Q: What does DFT (r2SCAN) give for Zn2SnGeN4 (#82)?
A: The rms atomic displacement of zinc per Cartesian direction at 298 K is 0.073 Å, the rms atomic displacement of tin per Cartesian direction at 298 K is 0.060 Å, the rms atomic displacement of germanium per Cartesian direction at 298 K is 0.057 Å and the rms atomic displacement of nitrogen per Cartesian direction at 298 K is 0.067 Å.

Task: estimate the DFT (r2SCAN) result for Sc2RhIr (Fm-3m).
Answer: shear modulus 68.9 GPa, Young's modulus 182 GPa, Poisson's ratio (μ) 0.32, density 9.66 g cm⁻³, B 166 GPa and universal anisotropic index 0.02

Q: What does DFT (r2SCAN) give for LaY3O8 (#8)?
A: The conduction-band effective mass is 0.64 mₑ.

Q: What does DFT (r2SCAN) give for Hf4FeNi (#97)?
A: The d ln M/d ln V is 5.86 and the B is 126 GPa.

Task: estimate the r²SCAN+rVV10 result for gallium selenide (0001) (P-6m2) with a cubic sodium chloride (100) overlayer.
Answer: work of separation (WoS) 0.187 J m-2, shortest nearest-neighbor distance across the interface 3.49 Å and interface dipole -0.0831 eV

Task: estimate the MACE-MPA-0 (machine-learned potential) result for Ca4Mn4Sn3Ge (#107) (in the unit cell of Sr4Mn4Sn3Ge).
Answer: minimum optical phonon frequency ω_min at the Γ point (imaginary modes negative) 52.67 cm⁻¹

Q: What does hybrid DFT (HSE06) give for Ga2Se3 (P31)?
A: The formation energy is -0.70 eV atom⁻¹.
As measured, Ga2Se3 (phase not stated) has a formation enthalpy of -406 kJ/mol.

Task: estimate the r²SCAN with HSE06 band edges result for Zn_Se in ZnBeSe2 (#122).
Answer: (+1/+2) thermodynamic transition level above the valence band edge 1.41 eV, (+1/+2) thermodynamic transition level below the conduction band edge 2.20 eV, (0/+1) thermodynamic transition level above the valence band edge 1.81 eV, (0/+1) thermodynamic transition level below the conduction band edge 1.80 eV, (−1/0) thermodynamic transition level above the valence band edge 2.44 eV and (−1/0) thermodynamic transition level below the conduction band edge 1.17 eV

Task: estimate the DFT (r2SCAN) result for ZrNiBC (#129).
Answer: lightness (L*) 75, CIE a* 2, colour coordinate b* 1 and C* (CIELAB color) 3

Task: estimate the DFT (r2SCAN) result for Sc5RhAl4 (#123).
Answer: formation energy -0.59 eV atom⁻¹

Task: estimate the r²SCAN+rVV10 with HSE06 band edges result for Mg on In's site in In2Se3 (Imm2) (in the growth that favours it most) (remark: further charges may be stable).
Answer: energy of formation for net charge 0 with the electron chemical potential at the VBM 0.68 eV and energy of formation for net charge -1 with the electron chemical potential at the VBM 1.20 eV

Q: What does MACE-MPA-0 (machine-learned potential) give for neutral Vac_Co in MgVRuCo (#216) (32-atom supercell, elemental reference states)?
A: The E_f is 1.47 eV.

Q: What does DFT (r2SCAN) give for CoIr5Cu2Al6 (#6)?
A: The calculated bandgap is 0.00 eV.

Task: estimate the r²SCAN+D4 result for SrMgZn2F8 (#65) (+2.4% biaxial strain parallel to (001)).
Answer: minimum optical phonon frequency ω_min at the Γ point (imaginary modes negative) 51.92 cm⁻¹, mean high-frequency relative permittivity 2.179 and long-wavelength index of refraction (isotropic average) 1.476

Q: What does r²SCAN+U and PBEsol+U give for SrLa3Ni2O8 (Amm2) (remark: has imaginary modes)?
A: The ε∞ is 10.2, the refractive index is 3.19, the refractive index anisotropy (Δn) is 1.162, the electronic zero-frequency reflectivity R(0) is 0.273, the electronic part of the polarisability (αel) is 33.3 Å³ per formula unit and the maximum polar-mode LO frequency ωLO is 692 cm⁻¹.

Task: estimate the DFT (r2SCAN) result for SrPb2SiCl2 (#71) (remark: doubtful: it includes the strain energy of another functional's geometry).
Answer: formation energy -1.03 eV atom⁻¹

Q: What does DFT (r2SCAN) give for CaGa2S4 (#70) (absolute temperature 600 K)?
A: The cubic anharmonic force as a percentage of the harmonic force at classical thermal displacements is 24, the percentage of the inverse lifetime of heat-carrying phonons due to four-phonon collisions is 10 and the percent of lattice heat conduction due to interband phonon tunneling is 32.

Task: estimate the PET-MAD-S 1.6 (machine-learned potential) result for Ti2WB2 (#127).
Answer: average volume per atom 11.5 Å³/atom

Task: estimate the r²SCAN+rVV10 result for Rb2U2VS6 (C2/m).
Answer: formation energy -1.65 eV atom⁻¹

Q: What does r²SCAN+rVV10 give for Co2VS3 (#11)?
A: The 44 component of the elastic stiffness tensor in Voigt notation is 46.6 GPa, the 55 component of the elastic stiffness tensor in Voigt notation is 32.4 GPa, the 66 component of the elastic stiffness tensor in Voigt notation is 21.3 GPa, the 15 component of the elastic stiffness tensor in Voigt notation is 11.7 GPa, the 25 component of the elastic stiffness tensor in Voigt notation is 5.9 GPa and the 35 component of the elastic stiffness tensor in Voigt notation is 38.7 GPa.

Q: What does DFT (r2SCAN) give for Ta2Pt3S8 (#55)?
A: The pressure derivative of the highest mode frequency is 8.2 cm-1/GPa, the −d ln ω_max/d ln V is 0.59, the minimum mode Grüneisen parameter γ_min (ω ≥ 50 cm-1) is -0.01 and the bulk modulus B is 29 GPa.

Task: estimate the DD-PBE0 result for ZnAsP (I212121).
Answer: calculated bandgap 0.88 eV

Q: What does DFT (r2SCAN) give for NpOs2Si2 (I4/mmm)?
A: The density of states at the Fermi level is 0.48 per eV per atom.

Task: estimate the r²SCAN+rVV10 result for Rb3CePm2S6 (C2/m) (remark: 4f levels left out).
Answer: calculated bandgap 0.71 eV

Q: What does HSE06+SOC give for electron transport in natisite-type Na2TiGeO5?
A: The Seebeck coefficient (1e+18 cm⁻³ doping, 300 K) is -711 μV/K, the Seebeck coefficient (1e+19 cm⁻³ doping, 300 K) is -513 μV/K, the Seebeck coefficient (1e+20 cm⁻³ doping, 300 K) is -318 μV/K and the Seebeck coefficient (1e+21 cm⁻³ doping, 300 K) is -142 μV/K.

Q: What does DFT (r2SCAN) give for LaCuAl11 (#12)?
A: The plasma frequency is 6.39 eV, the r.m.s. Fermi speed is 7.89 ×10⁵ m/s, the resistivity–mean free path product (ρλ) is 10.2 ×10⁻¹⁶ Ω m², the lowest Drude plasma frequency is 5.63 eV, the ωp,max is 7.07 eV and the resistivity scaling figure of merit ρλ for the best axis is 8.48 ×10⁻¹⁶ Ω m².

Task: estimate the DFT (r2SCAN) result for BaNiUS4 (#2).
Answer: average volume per atom 23.4 Å³/atom

Q: What does r²SCAN+SOC give for ZnGa2Te2S2 (#1)?
A: The undoped electrical conductivity over relaxation time at 900 K is 8.4e-05 ×10¹⁸ per Ω m s.

Task: estimate the r²SCAN with HSE06 band edges result for V_S in Mg2Zn3SeS4 (#119) (Wyckoff position 4f (0, 0.5, 0.05), growth conditions most favorable for the defect) (remark: further charges may be stable).
Answer: ΔHf (EF = E_VBM + Eg/2) 1.81 eV

Task: estimate the mBEEF result for Pb3HgSeTe3 (Amm2).
Answer: formation energy -0.35 eV atom⁻¹

Task: estimate the r²SCAN+rVV10 result for Rb3PS4 (#62).
Answer: formation energy -1.21 eV atom⁻¹

Task: estimate the DFT (r2SCAN) result for TiFeRhIn (F-43m).
Answer: In 5s PDOS per atom integrated over occupied states 1.2, barycentre of the filled part of the In 5s band referenced to the Fermi energy -6.67 eV, In 5p PDOS per atom integrated over occupied states 2.6 and barycentre of the filled part of the In 5p band referenced to the Fermi energy -3.13 eV